First-principles data

1. TaHf2N4 in Fd-3m, No. 227: DFT-r2SCAN plasma frequency 3.55 eV, rms Fermi velocity 3.80 ×10⁵ m/s, resistivity times mean free path 18.2 ×10⁻¹⁶ Ω m²
2. AuBaSeF in Cmme, No. 67: DFT-r2SCAN vibrational free energy (50 K) 23 meV/atom, vibrational free energy (100 K) 15 meV/atom, vibrational free energy (200 K) -12 meV/atom, vibrational free energy (298 K) -51 meV/atom, vibrational free energy (600 K) -213 meV/atom, vibrational free energy (1000 K) -488 meV/atom
3. PaSc3Cs3Se8 in R-3m, No. 166: r2SCAN+rVV10 nearest neighbours (Sc–Se) 2.74 Å, nearest neighbours (Pa–Se) 2.86 Å, nearest neighbours (Cs–Se) 3.56 Å
4. NiMnAs in P-62m, No. 189: DFT-r2SCAN elastic constant (C11) 205 GPa, elastic constant (C12) 83.8 GPa, elastic constant (C13) 75.9 GPa, elastic constant (C33) 183 GPa, elastic constant (C44) 40.8 GPa
5. α-BiSeO3Cl: DFT-r2SCAN (remark: signs depend on the cell's orientation) piezoelectric strain coefficient (d14) 9.9 pC/N, piezoelectric strain coefficient (d25) 9.7 pC/N, piezoelectric strain coefficient (d36) 14.0 pC/N
6. TiSiTe in P4/nmm, spin-orbit: if heavy: the Boltzmann equation for a metal (on r2SCAN's electron-phonon coupling, with PBEsol's spin-orbit correction) (remark: relaxed again to a c axis 8% longer than its try's) phonon-limited resistivity at 300 K in r2SCAN, with any correction for spin-orbit coupling 21.56 μΩ cm, mean free path of electrons at 300 K in r2SCAN, with any correction for spin-orbit coupling 13.1 nm
7. GaNiW in P-62m, No. 189: AM05 density of states within about 0.2 eV of the Fermi level 1.084 states/eV per atom
8. Ba2Hg3Sn in Cm: r2SCAN+rVV10 volume 31 Å³/atom